Task: estimate the r²SCAN result for hexagonal PbTaSe2 (space group No. 187).
Answer: Se-site Vzz 3.12 ×10²¹ V/m² and η of the EFG at Se 0.00

Task: estimate the r²SCAN result for orthorhombic Zr2BC (space group No. 63).
Answer: B-site Vzz -0.54 ×10²¹ V/m², η of the EFG at B 0.22, magnitude of the B quadrupole coupling constant 0.526 MHz, highest NQR transition frequency for B 0.265 MHz, C-site Vzz -0.74 ×10²¹ V/m² and η of the EFG at C 0.07

Q: What does r²SCAN give for CaMgTi2O6 (space group R3)?
A: The Ca-site Vzz is 2.36 ×10²¹ V/m², the η of the EFG at Ca is 0.00, the magnitude of the Ca quadrupole coupling constant is 2.33 MHz, the highest NQR transition frequency for Ca is 0.499 MHz, the Mg-site Vzz is -0.015 ×10²¹ V/m² and the η of the EFG at Mg is 0.00.

Q: What does r²SCAN give for tetragonal CaAlGeF (space group No. 129)?
A: The Ca-site Vzz is 1.28 ×10²¹ V/m², the η of the EFG at Ca is 0.00, the magnitude of the Ca quadrupole coupling constant is 1.26 MHz, the highest NQR transition frequency for Ca is 0.270 MHz, the Al-site Vzz is 0.065 ×10²¹ V/m² and the η of the EFG at Al is 0.00.

Task: estimate the r²SCAN result for tetragonal Hf4NiCu (space group No. 123).
Answer: Ni-site Vzz -1.84 ×10²¹ V/m², η of the EFG at Ni 0.00, magnitude of the Ni quadrupole coupling constant 7.19 MHz, highest NQR transition frequency for Ni 3.60 MHz, Cu-site Vzz -4.14 ×10²¹ V/m² and η of the EFG at Cu 0.00

Task: estimate the r2SCAN+U result for monoclinic RbPu3F10 (space group No. 12).
Answer: Rb-site Vzz -0.135 ×10²¹ V/m², η of the EFG at Rb 0.64, magnitude of the Rb quadrupole coupling constant 0.437 MHz and highest NQR transition frequency for Rb 0.233 MHz

Task: estimate the r2SCAN+rVV10 result for tetragonal NaBaAgSnSe4 (space group No. 82).
Answer: Ba-site Vzz -2.97 ×10²¹ V/m², η of the EFG at Ba 0.00, magnitude of the Ba quadrupole coupling constant 16.9 MHz, highest NQR transition frequency for Ba 8.47 MHz, Sn-site Vzz 1.90 ×10²¹ V/m² and η of the EFG at Sn 0.00

Task: estimate the r²SCAN result for orthorhombic Y6CoSn2 (space group No. 44).
Answer: Sn-site Vzz 5.25 ×10²¹ V/m² and η of the EFG at Sn 0.13

Task: estimate the r2SCAN+U result for triclinic BaTi8O16 (space group No. 2).
Answer: Ba-site Vzz 7.25 ×10²¹ V/m², η of the EFG at Ba 0.91, magnitude of the Ba quadrupole coupling constant 41.3 MHz and highest NQR transition frequency for Ba 23.4 MHz

Task: estimate the r2SCAN+U result for NaFeCr2O8 (space group C2/m).
Answer: Cr-site Vzz 1.22 ×10²¹ V/m², η of the EFG at Cr 0.06, magnitude of the Cr quadrupole coupling constant 4.42 MHz and highest NQR transition frequency for Cr 2.21 MHz

Task: estimate the r²SCAN result for cubic PdSbTe (space group No. 198).
Answer: Pd-site Vzz -1.74 ×10²¹ V/m², η of the EFG at Pd 0.00, magnitude of the Pd quadrupole coupling constant 27.7 MHz, highest NQR transition frequency for Pd 8.32 MHz, Sb-site Vzz 21.3 ×10²¹ V/m² and η of the EFG at Sb 0.00

Q: What does r2SCAN+U+rVV10 give for trigonal Cs3TlMn2I8 (space group No. 164)?
A: The Tl-site Vzz is -4.67 ×10²¹ V/m², the η of the EFG at Tl is 0.00, the Mn-site Vzz is -2.92 ×10²¹ V/m², the η of the EFG at Mn is 0.00, the magnitude of the Mn quadrupole coupling constant is 23.3 MHz and the highest NQR transition frequency for Mn is 7.00 MHz.

Q: What does r²SCAN give for orthorhombic Mg2Cu2Zn (space group No. 71)?
A: The Mg-site Vzz is -0.80 ×10²¹ V/m², the η of the EFG at Mg is 0.43, the magnitude of the Mg quadrupole coupling constant is 3.86 MHz, the highest NQR transition frequency for Mg is 1.12 MHz, the Cu-site Vzz is -4.44 ×10²¹ V/m² and the η of the EFG at Cu is 0.93.

Q: What does r²SCAN give for TiCrSb (space group Pnma)?
A: The Ti-site Vzz is -2.37 ×10²¹ V/m², the η of the EFG at Ti is 0.58, the magnitude of the Ti quadrupole coupling constant is 14.2 MHz, the highest NQR transition frequency for Ti is 2.93 MHz, the Cr-site Vzz is 2.00 ×10²¹ V/m² and the η of the EFG at Cr is 0.34.

Task: estimate the r²SCAN result for Nb3Co3C (space group Fd-3m).
Answer: Nb-site Vzz -10.1 ×10²¹ V/m², η of the EFG at Nb 0.08, magnitude of the Nb quadrupole coupling constant 78.4 MHz, highest NQR transition frequency for Nb 13.1 MHz, C-site Vzz -0.16 ×10²¹ V/m² and η of the EFG at C 0.00

Task: estimate the r2SCAN+rVV10 result for orthorhombic La3SbAs2 (space group No. 71).
Answer: Sb-site Vzz -1.84 ×10²¹ V/m², η of the EFG at Sb 0.29, magnitude of the Sb quadrupole coupling constant 24.1 MHz, highest NQR transition frequency for Sb 7.12 MHz, As-site Vzz 1.36 ×10²¹ V/m² and η of the EFG at As 0.11